{"formula": "orthorhombic copper germanate", "xc": "rVV10", "remark": "not the ground state", "total magnetic moment [μB/formula unit]": 1.0}
{"formula": "Ag2In2TeS3", "sg": "No. 5", "xc": "r2SCAN+rVV10", "total magnetic moment [μB/formula unit]": 0.00}
{"formula": "TiV3Mn4", "sg": "No. 47", "xc": "r2SCAN meta-GGA", "remark": "doubtful", "total magnetic moment [μB/formula unit]": 0.73}
{"formula": "NiFeOF3", "sg": "P21", "xc": "r2SCAN+U", "total magnetic moment [μB/formula unit]": 0.00}
{"formula": "Nb4VS8", "sg": "No. 194", "xc": "r2SCAN+rVV10", "remark": "the magnetic order is undecided", "total magnetic moment [μB/formula unit]": 1.84}
{"formula": "Co3B7O13Cl", "sg": "R3c", "xc": "r2SCAN+U", "total magnetic moment [μB/formula unit]": 0.00}
{"formula": "epsilon-Ag2V4O11", "sg": "C2/m", "xc": "r2SCAN meta-GGA", "total magnetic moment [μB/formula unit]": 0.00}
{"formula": "fct iron platinum", "xc": "SCAN", "total magnetic moment [μB/formula unit]": 3.49}
{"formula": "Rh3Ni5", "sg": "No. 119", "xc": "DFT (PBEsol)", "total magnetic moment [μB/formula unit]": 3.94}
{"formula": "Sc2PtC", "sg": "No. 194", "xc": "r2SCAN meta-GGA", "total magnetic moment [μB/formula unit]": 0.00}
{"formula": "MgCrIn4Se8", "sg": "No. 160", "xc": "DFT (PBEsol)", "remark": "another spin order may be lower", "total magnetic moment [μB/formula unit]": 3.50}
{"formula": "Sc3Ti2GeSi4", "sg": "No. 63", "xc": "DFT (PBE)", "total magnetic moment [μB/formula unit]": 0.00}
{"formula": "U6Co9B4", "sg": "No. 191", "xc": "r2SCAN meta-GGA", "total magnetic moment [μB/formula unit]": 4.32}
{"formula": "V3IrGaTe8", "sg": "No. 160", "xc": "r2SCAN meta-GGA", "remark": "another spin order may be lower", "total magnetic moment [μB/formula unit]": 3.27}
{"formula": "ThHfN2", "sg": "No. 166", "xc": "r2SCAN meta-GGA", "total magnetic moment [μB/formula unit]": 0.00}
{"formula": "MgZn4CoO6", "sg": "P3m1", "xc": "r2SCAN meta-GGA", "remark": "not the ground state", "total magnetic moment [μB/formula unit]": 3.01}
{"formula": "Th2BeSiB2", "sg": "No. 44", "xc": "r2SCAN meta-GGA", "total magnetic moment [μB/formula unit]": 0.00}
{"formula": "bismuth oxyiodate", "sg": "No. 29", "xc": "r2SCAN meta-GGA", "total magnetic moment [μB/formula unit]": 0.00}
{"formula": "Y2GeTe4", "sg": "No. 5", "xc": "r2SCAN+rVV10", "total magnetic moment [μB/formula unit]": 0.00}
{"formula": "CoPt3", "sg": "Pm-3m", "xc": "r2SCAN meta-GGA", "total magnetic moment [μB/formula unit]": 3.1}
{"formula": "La3NbO4Br6", "sg": "No. 176", "xc": "r2SCAN+rVV10", "total magnetic moment [μB/formula unit]": 0.00}
{"formula": "ferberite (FeWO4)", "sg": "P2/c", "xc": "vdW-DF3-opt2", "remark": "in its own antiferromagnetic order", "total magnetic moment [μB/formula unit]": 0.00}
{"formula": "FeNO4", "sg": "No. 5", "xc": "r2SCAN meta-GGA", "total magnetic moment [μB/formula unit]": 0.00}
{"formula": "MnFe2Ni9", "sg": "No. 123", "xc": "DFT (PBEsol)", "total magnetic moment [μB/formula unit]": 14.19}